Simulation summary

Calculations on cubic Laves phase SrPd2 with DFT (r2SCAN) yield a unit cell volume (24 atoms) of 485.0 Å³. Calculations on Sr2AlNbO6 (space group P4/mmm) with MACE-MPA-0 (machine-learned potential) yield a unit cell volume of 125.2 Å³, a number of formula units Z of 1 and a volume per atom of 12.52 Å³. Calculations on the scandium aluminum arsenide ScAl4As5 (space group I-4) with B1WC yield a unit cell volume (20 atoms) of 471.6 Å³. With hybrid DFT (HSE06), we obtain for K4Pt2S2TeSe (space group Cm) a unit cell volume of 547.5 Å³ and a number of atoms in the cell of 20.